At the r2SCAN+U level, rock-salt cobalt(II) oxide shows a bulk modulus of 194 GPa. As measured, it has a bulk modulus of 183.9 GPa (rock salt, single crystal, 303 K, adiabatic, Hill average, ultrasonic pulse).
According to WC, rhombohedral CdGa4Sb4S (R3m) has a volume of 28 Å³/atom.
According to DFT (r2SCAN), perovskite calcium zirconium sulfide (Pnma) has a rms displacement along one axis at 0 K (Ca) of 0.057 Å, a rms displacement along one axis at 0 K (Zr) of 0.040 Å and a rms displacement along one axis at 0 K (S) of 0.054 Å.
At the hybrid DFT (HSE06) level, tetragonal FeBiO4 (I41/a) (P = 6 GPa) shows a density of states within about 0.4 eV of the Fermi level of 0.096 states/eV per atom and a spin polarisation near the Fermi level of -39.30 %.
At the r2SCAN+rVV10 level, orthorhombic AgMgGaSe3 (C2221) shows a net magnetic moment of 0.0 μB/atom.
According to DFT (r2SCAN), perovskite-type HoRh3B has a unscreened plasma energy of free electrons of 3.67 eV, a lowest plasmon of 13.64 eV, a sunlight absorbed by an opaque piece of 48 %, a daylight through a 10 nm film of 16 % and a mean interband ε2 from 800 to 2500 nm of 14.
According to DFT (r2SCAN), monoclinic YSc2ZrS4 (P2/m) has a states at the Fermi level of 0.53 per eV per atom.
According to hybrid DFT (HSE06), boron-site magnesium paired with a boron-site vacancy (MgB–VB) in hexagonal boron nitride (remark: Mg_B–v_B(+1) can rearrange into a lower defect; Mg_B–v_B can rearrange into a lower defect; shallow levels aren't counted) has a highest stable charge of 1 e.
At the DFT (r2SCAN) level, the (010) facet of orthorhombic Fe2CoSi3 (Cmmm) shows a surface energy of 1.4 J/m2.
According to r2SCAN+U, Mg6CoMnO8 (P4/mmm) has an electron mass (in the ab plane) of 46 m_e and an electron mass (along c) of 49 m_e.
At the r2SCAN+rVV10 level, monoclinic K2MgSn2S6 (C2/m) shows an elastic constant (C44) of 17.3 GPa, an elastic constant (C55) of 19.6 GPa, an elastic constant (C66) of 31.5 GPa, an elastic constant (C15) of -6.3 GPa, an elastic constant (C25) of 5.9 GPa and an elastic constant (C35) of 0.6 GPa.
At the r2SCAN+rVV10 level, cubic Pa3Sb4 (I-43d) shows a density of 10.21 g/cm³, an energy above competing phases of -36 meV/atom and a cohesive energy of 5.19 eV/atom.
According to DFT (PBEsol), Sc4CoGe8 (Pmm2) has a density of 6.08 g/cm³, an energy above competing phases of 31 meV/atom and a states at Fermi level of 0.43 per eV per atom.
At the r2SCAN+rVV10 level, CsLa2CuSe4 (Cmcm) shows a vibrational free energy (50 K) of 20 meV/atom, a vibrational free energy (100 K) of 14 meV/atom, a vibrational free energy (200 K) of -13 meV/atom, a vibrational free energy (298 K) of -52 meV/atom, a vibrational free energy (600 K) of -215 meV/atom and a vibrational free energy (1000 K) of -491 meV/atom.
According to DFT (r2SCAN), rhombohedral C6F15P (R-3) (P = 1.5 GPa) has a calculated smallest direct gap of 5.233 eV.
At the DFT (r2SCAN) level, monoclinic CaLa6Y5 (C2/m) shows a volume of 36 Å³/atom.
At the r2SCAN with HSE06 band edges level, N on S's site in KBi2CuS4 (Cmc21) (site 4a at 0 0.27 0.64) (remark: further charges may be stable) shows a transition level above valence band (0/-1) of 0.21 eV and a transition level below conduction band (0/-1) of 1.29 eV.
According to r2SCAN+U, orthorhombic ZnMn3F8 (C222) (T/K = 300) has a median free path (heat carriers) of 12 nm, a median speed (heat carriers) of 2.1 km/s and a median lifetime (heat carriers) of 5.2 ps.
According to hybrid DFT (HSE06), the (110) surface of GaAlTeO6 (P42nm) (ending in 3 O over Ga2Al2Te2O6, from the bulk band edges) has a surface electron affinity of 5.6 eV.
According to r2SCAN+rVV10, monoclinic C13H14Co (Pc) has an elastic constant (C11) of 23.1 GPa, an elastic constant (C12) of 5.3 GPa, an elastic constant (C13) of 7.7 GPa, an elastic constant (C22) of 31.0 GPa, an elastic constant (C23) of 8.4 GPa and an elastic constant (C33) of 23.2 GPa.
According to hybrid DFT (HSE06), Sr3La2CoFe4O15 (R-3m) has a calculated gap of one spin of 2.37 eV.
At the r2SCAN+SOC level, monoclinic Sr6Te3SeS2 (C2/m) shows a undoped conductivity over relaxation time (900 K) of 7.1e-05 ×10¹⁸ per Ω m s.
According to r2SCAN+rVV10, rhombohedral ordered Cs0.5K0.375Na0.125Br (R-3m) has an energy above hull of 45 meV/atom, a cohesive energy of 3.13 eV/atom and a density of 3.46 g/cm³.
At the DFT (r2SCAN) level, monoclinic AgCu8In3 (Cm) shows a lattice constant a of 8.553 Å, a lattice constant b of 4.938 Å and a lattice constant c of 8.658 Å.